Simulation summary

InNiO$_{3}$ (R3c)
functional: PBEsol+DMFT
Sommerfeld coefficient γ: 13.950 mJ/(mol K²)

melt-quenched amorphous Ge$_{44}$Se$_{29}$Sb$_{14}$Te$_{13}$
functional: r²SCAN+rVV10
remark: a learned potential made the glass
vibrational entropy (300 K): 5.03 k_B per atom
phonon zero-point energy: 24.7 meV atom⁻¹